First-principles data

Pd5Au6Zn (space group Immm) was studied in DFT-r2SCAN, where its resistivity times mean free path along worst axis equals 15.8 ×10⁻¹⁶ Ω m². ordered In0.6Al0.4As0.2Sb0.8 (space group R3m) (ε_biax = -1.5% in the (0001) plane, all other strains zero) was studied in BEEF-vdW, where its lowest optical phonon at the zone centre (negative if imaginary) equals 24.67 cm⁻¹. The (10-10) surface of BaSr2O3 (space group P-3m1) (ending in O (out of SrO) over Sr (out of SrO) and BaO) was studied in DFT-r2SCAN, where its surface energy equals 1.09 J/m2. Within DFT-r2SCAN, Sr2AuN (space group Cmcm) is found to have a root-mean-square Fermi velocity of 3.07 10⁵ m/s, a plasma frequency along a of 1.08 eV, a plasma frequency along b of 0.40 eV and a plasma frequency along c of 0.88 eV. Within r²SCAN+rVV10, ordered HgTe0.25Se0.5S0.25 (101) (space group I-42m) (terminated by half a plane of Te over Hg) is found to have an outer atoms move out from slab middle (Te) of 0.00 Å. the rhodium(110)/1L zirconium disulfide contact was studied in r²SCAN+rVV10 (remark: the sheet didn't stay whole), where its unrelaxed work of separation equals 2.30 J/m², its spacing equals 1.78 Å, its work function of the contact equals 4.48 eV and its change of vacuum level on adding the sheet equals 0.829 eV. germanium with an a-La0.7Al0.3O1.5 overlayer was studied in dielectric-dependent PBE0 (remark: a learned potential made the glass; this method failed its lab check), where its calculated insulator gap equals 5.506 eV. A C atom occupying a N lattice site (C_N) in zincblende GaN (space group F-43m) was studied in r²SCAN with HSE06 band edges (remark: further charges may be stable), where its emission width at 300 K (electron capture at charge 0) equals 0.38 eV. BaSnP2Se8 (space group P-3) was studied in r²SCAN+rVV10, where its shear modulus equals 22.7 GPa, its Young's modulus equals 55.8 GPa, its Poisson ratio equals 0.23, its density equals 4.98 g/cm³, its hydrostatic bulk modulus equals 33.9 GPa and its universal anisotropy index equals 0.32. amorphous In6As34Se60 was studied in r²SCAN+rVV10 (remark: a learned potential made the glass; its conductivities tend to be high), where its Cahill-Pohl minimum thermal conductivity at 300 K equals 0.27 W/(m K), its Cahill-Pohl minimum thermal conductivity at high temperature equals 0.27 W/(m K), its longitudinal speed of sound equals 2.23 km/s and its transverse speed of sound equals 1.18 km/s. ScInSe3 (space group R3m) (fixed YInSe3 cell) was studied in r²SCAN+D3(BJ), where its mean distance to the nearest neighbour equals 2.625 Å and its mean distance from the Sc site to its 6 nearest neighbours equals 2.767 Å. Within r²SCAN+U+rVV10, NH4CoPO4·H2O (space group Pnma) is found to have a hole mass (along b) of 1.4 m_e and a hole mass (along c) of 3.8 m_e. Within r²SCAN+rVV10, C3H3IO2 (space group Cmce) is found to have a mean Bader charge (C) of 0.46 e, a mean Bader charge (H) of 0.31 e, a mean Bader charge (O) of -1.23 e and a mean Bader charge (I) of 0.15 e. TlOsO3 (space group R-3) was studied in DFT-r2SCAN, where its density equals 8.51 g/cm³, its energy above competing phases equals 23 meV/atom and its cohesive energy equals 4.79 eV/atom. Within DFT-r2SCAN, Y3Rh3Ga (space group Cmcm) is found to have a mean Bader charge (Y) of 1.61 e, a mean Bader charge (Rh) of -1.60 e and a mean Bader charge (Ga) of -0.04 e. Within DFT-r2SCAN, GdIrAl2 (space group Cmcm) is found to have a formation energy of -0.89 eV/atom.